TiRuCoAl in Pmmm
functional: PBEsol
ΔE_f: -0.69 eV/atom

Tl2HfBr6 in C2/m
functional: GAM
ΔE_f: -1.24 eV/atom

Sc2SiSe in Cmcm
functional: SOGGA11
ΔE_f: -1.34 eV/atom

TiFeRuSn in F-43m
functional: r2SCAN
ΔE_f: -0.34 eV/atom

LaZn3As3 in P63/mmc
functional: r2SCAN
ΔE_f: -0.71 eV/atom

greenockite (CdS)
functional: PET-OMATPES (a learned potential that was trained on r²SCAN), at its own relaxed structure and not DFT's
ΔE_f: -0.79 eV/atom
experiment: formation enthalpy = -144.3 kJ/mol (wurtzite, 298 K)

8H hexagonal perovskite LiBa4Ta3O12
functional: revPBE
ΔE_f: -2.81 eV/atom

Sr3GeO5 in P4/ncc
functional: r2SCAN
ΔE_f: -2.79 eV/atom

Cs3CaV2O8 in C2/m
functional: r2SCAN
ΔE_f: -2.50 eV/atom

V12Cu6Si11 in C2/c, no spin
functional: r2SCAN
ΔE_f: -0.42 eV/atom

CaPbCl4 in P4/mmm
functional: r2SCAN
ΔE_f: -2.04 eV/atom

La3Pd3Cu2 in Cmcm
functional: r2SCAN
ΔE_f: -0.61 eV/atom